First-principles data

## Li2Pd3Pt [C2/m]
the Boltzmann equation for a metal (r2SCAN, scaled by Ziman's formula, with PBEsol's spin-orbit correction) results
phonon-limited resistivity at 77 K from the Ziman formula (r2SCAN, including any spin-orbit correction): 2.72 μΩ cm

## ZrAuGa [P-6m2]
the Boltzmann equation for a metal (r2SCAN, scaled by Ziman's formula, with PBEsol's spin-orbit correction) results
phonon-limited resistivity at 77 K from the Ziman formula (r2SCAN, including any spin-orbit correction): 10.70 μΩ cm

## CaHg2 [P6/mmm]
the Boltzmann equation for a metal (r2SCAN, scaled by Ziman's formula, with PBEsol's spin-orbit correction) results
phonon-limited resistivity at 77 K from the Ziman formula (r2SCAN, including any spin-orbit correction): 6.22 μΩ cm